When a (10-10)-oriented film of La2Ir (about 11 Å thick) is calculated with PBEsol+SOC, the average DOS within approximately ±0.2 eV of the Fermi level is 0.976 states/eV per atom. We ran r2SCAN+rVV10 on Rb2Pd2Hg [R-3m] and found that its D(EF) with spin-orbit interaction is 0.43 per eV per atom. When cubic YMg (100) covered by hexagonal Hf (0001) is calculated with r2SCAN+rVV10, the work of separation is 2.63 J/m2, the d_min (film–substrate) is 3.04 angstrom and the contact potential across the interface is 1.62 eV. We ran r2SCAN shifted to the HSE06 gap on Na2VAs2 [Ibam] and found that its static index of refraction (electronic only) is 3.31, its optical dielectric constant is 11.0, its index of refraction at 589 nm is 2.90, its Δn (long-wavelength limit) is 2.000, its Δn at 589 nm is 0.193 and its optical absorption edge at 1 μm⁻¹ (direct transitions only) is 0.97 eV. When Sr2ScPd7P3 [I-4m2] is calculated with r2SCAN meta-GGA, the ħΩ_p is 3.1 eV, the rms Fermi velocity √⟨v_F²⟩ is 0.43 ×10⁶ m/s, the logarithmic average phonon frequency ω_log is 15 meV, the coupling-weighted RMS phonon energy is 20 meV, the product λ⟨ω²⟩ of electron-phonon coupling strength and mean-square phonon energy is 120 meV² and the phonon energy at which the cumulative electron-phonon coupling λ(ω) reaches half its total is 14 meV. When Sr2YBiCu2O7 [Ima2] is calculated with r2SCAN+U, the total magnetic moment per atom is 0.00 μB per atom. When V12FeSn3 [Pmmm] is calculated with r2SCAN meta-GGA, the density of states at the Fermi level is 1.02 per eV per atom. We ran HSE06 hybrid DFT on a Sr interstitial in Sr2ZnP2 [Ibam] (remark: further charges may be stable) and found that its (+1/+2) charge transition level above the VBM is 1.29 eV, its (+1/+2) charge transition level below the CBM is 0.11 eV, its (0/+1) charge transition level above the VBM is 1.37 eV and its (0/+1) charge transition level below the CBM is 0.03 eV.